First-principles data

Compound & Symmetry & Functional & Result \\
\hline
cubic SnAuNi₂ & #225 & r2SCAN & conventional cell volume (16 atoms) 230.7 Å³ \\
trigonal GdHf₁₆TaC₉N₃₆ & #156 & r2SCANh & conventional cell volume (63 atoms) 776.8 Å³; volume per atom 12.33 Å³ \\
InGa2N3 & P3m1 & GFN1-xTB (tight binding) & conventional cell volume (Z = 2) 170.5 Å³ \\
tetragonal ZnAgCaSi₂ & #119 & r2SCAN & conventional cell volume 184.0 Å³; number of atoms in the cell 10 \\
Ta4Ag3Al4C2 & R3m & r2SCAN & conventional cell volume (hexagonal axes) 595.9 Å³; number of formula units Z 3 \\
monoclinic Y₂Se₃ & #15 & r2SCAN & conventional cell volume (20 atoms) 578.4 Å³ \\
PdAsSe & P213 & r2SCAN+rVV10 & conventional cell volume (12 atoms) 228.7 Å³ \\
hexagonal Zn₂La & #191 & r2SCAN & conventional cell volume (Z = 1) 68.61 Å³ \\
monoclinic VSrTlO₅ & #15 & r2SCAN & conventional cell volume (Z = 4) 472.0 Å³; volume per atom 14.75 Å³ \\
monoclinic Cd₂AgCuBa₂S₅ & #8 & r2SCAN+D4 & conventional cell volume (22 atoms) 515.2 Å³ \\
trigonal Cu₁₃Sc₂Ba₂ & #164 & r2SCAN & conventional cell volume 334.2 Å³; number of formula units Z 1 \\
hexagonal AuMgSb & #186 & OFR2 & conventional cell volume (Z = 2) 133.1 Å³; volume per atom 22.18 Å³ \\